Computed values

Q: What does r²SCAN+rVV10 give for cubic C(110) on a GaSb(110) substrate?
A: The closest atomic contact across the interface is 1.98 angstrom.

Task: estimate the r²SCAN+rVV10 result for P6222 CrSi2(10-10) on Pnma GeS(100).
Answer: closest atomic contact across the interface 2.30 angstrom

Q: What does r²SCAN+rVV10 give for SiO₂(100) [P4₁2₁2] on a MoSe₂(0001) substrate, coincidence cell 2?
A: The closest atomic contact across the interface is 2.56 angstrom.

Q: What does r²SCAN+rVV10 give for SiO₂(100) [P4₁2₁2] on an In₄Se₃(010) substrate?
A: The closest atomic contact across the interface is 2.04 angstrom.

Q: What does r²SCAN+rVV10 give for MgAl₂O₄(100) on a Cu₂ZnSnSe₄(100) substrate?
A: The closest atomic contact across the interface is 1.91 angstrom.

Q: What does r²SCAN+rVV10 give for CdTe(100) on an InGaSb₂(001) [zincblende (100)] substrate, coincidence cell 4?
A: The minimum atom–atom separation across the interface is 2.74 angstrom.

Task: estimate the r²SCAN+rVV10 result for Ni₃Ge(100) on a Gd₃GaO₆(110) substrate.
Answer: closest atomic contact across the interface 1.96 angstrom and interface dipole potential 2.13 eV

Task: estimate the r²SCAN+rVV10 result for SiO₂(100) [P4₁2₁2] on a BiSe₂(100) substrate.
Answer: closest atomic contact across the interface 1.88 angstrom

Task: estimate the r²SCAN+rVV10 result for SiO₂(100) [P4₁2₁2] on a ZnTe(110) substrate.
Answer: closest atomic contact across the interface 1.84 angstrom

Task: estimate the r²SCAN+rVV10 result for Cmcm CaTi2O4(001) on Fdd2 Au2O3(100).
Answer: closest atomic contact across the interface 2.18 angstrom and interface dipole potential -3.92 eV

Task: estimate the r²SCAN+rVV10 result for HoRh(110) on a NaCl(110) substrate.
Answer: closest atomic contact across the interface 2.75 angstrom and interface dipole potential 1.28 eV

Q: What does r²SCAN+rVV10 give for TiSi(110) on a cubic C(110) substrate, coincidence cell 3?
A: The closest atomic contact across the interface is 1.96 angstrom.